Calculated properties

| Compound | Symmetry | Functional | Result | expt. |
|---|---|---|---|---|
| Rb<sub>2</sub>GeTeO<sub>6</sub> | R3, No. 146 | HSE | computed lowest direct bandgap 4.79 eV | - |
| C12H8Ag2FeN8 | C2/c | HSE | computed lowest direct bandgap 3.13 eV; computed band gap with SOC 3.09 eV | - |
| Ag4ZrSe4 | I-42m | HSE | computed lowest direct bandgap 2.39 eV; computed band gap with SOC 1.91 eV | - |
| TlYGeCl6 | P312 | HSE | computed lowest direct bandgap 4.77 eV; computed band gap with SOC 4.32 eV; computed lowest direct bandgap including spin-orbit interaction 4.61 eV | - |
| BaGeB<sub>2</sub>Se<sub>6</sub> | P1, No. 1 | HSE | computed lowest direct bandgap 2.87 eV; computed band gap with SOC 2.59 eV | - |
| CsNiH<sub>3</sub> | P6<sub>3</sub>/mmc, No. 194 | r²SCAN | computed lowest direct bandgap 1.34 eV | - |
| Cs<sub>2</sub>K<sub>2</sub>PuO<sub>6</sub> | C2/m, No. 12 | HSE | computed lowest direct bandgap 2.61 eV; computed band gap with SOC 2.17 eV; computed lowest direct bandgap including spin-orbit interaction 2.19 eV | - |
| normal spinel cobalt gallate | - | HSE | computed lowest direct bandgap 3.74 eV; computed band gap with SOC 3.57 eV | band gap 3.55 eV (spinel) |
| Pb<sub>2</sub>WF<sub>8</sub> | P-1, No. 2 | HSE | computed lowest direct bandgap 2.25 eV | - |
| Ag2CoMnCl6 | R3 | HSE | computed lowest direct bandgap 3.71 eV | - |
| ZnCo<sub>2</sub>F<sub>6</sub> | P-31m, No. 162 | HSE | computed lowest direct bandgap 4.67 eV | - |
| CuZn(SeO<sub>3</sub>)<sub>2</sub> | P2<sub>1</sub>/c, No. 14 | HSE | computed lowest direct bandgap 3.43 eV | - |
| SiAsS<sub>3</sub> | C2/m, No. 12 | HSE | computed lowest direct bandgap 2.44 eV; computed band gap with SOC 2.36 eV | - |
| C<sub>4</sub>H<sub>8</sub>Cl<sub>2</sub>O | C2/c, No. 15 | HSE | computed lowest direct bandgap 5.50 eV; computed band gap with SOC 5.50 eV | - |
| KNa2AuO2 | Pnnm | HSE | computed lowest direct bandgap 3.61 eV; computed band gap with SOC 3.46 eV; computed lowest direct bandgap including spin-orbit interaction 3.49 eV | - |
| Hg<sub>3</sub>ZrSe<sub>2</sub>Br<sub>6</sub> | P2<sub>1</sub>/c, No. 14 | HSE | computed lowest direct bandgap 3.24 eV | - |
| SrSn(AsO<sub>4</sub>)<sub>2</sub> | C2/m, No. 12 | r²SCAN | computed lowest direct bandgap 3.61 eV; computed band gap with SOC 3.47 eV | - |
| K<sub>2</sub>LiPO<sub>4</sub> | C2/m, No. 12 | HSE | computed lowest direct bandgap 6.77 eV; computed band gap with SOC 6.77 eV | - |
| SrCa<sub>2</sub>CdF<sub>8</sub> | Pmmm, No. 47 | HSE | computed lowest direct bandgap 7.36 eV; computed band gap with SOC 7.30 eV | - |
| NaAlTe2 | I4/mcm | HSE | computed lowest direct bandgap 2.06 eV | - |
| Be<sub>2</sub>Si<sub>3</sub>C<sub>4</sub> | P-4m2, No. 115 | r²SCAN | computed lowest direct bandgap 1.26 eV | - |
| C<sub>11</sub>H<sub>16</sub>O<sub>2</sub> | P2<sub>1</sub>, No. 4 | HSE | computed lowest direct bandgap 5.37 eV; computed band gap with SOC 5.36 eV | - |
| Fe<sub>3</sub>CrO<sub>6</sub> | Cm, No. 8 | HSE | computed lowest direct bandgap 3.23 eV; volumetric mass density 4.80 g/cc; E<sub>compound</sub> − E<sub>competing</sub> phases 32 meV per atom | - |
| pyrite-type ZnSe2 | Pa-3 | HSE | computed lowest direct bandgap 1.93 eV; computed band gap with SOC 1.65 eV | - |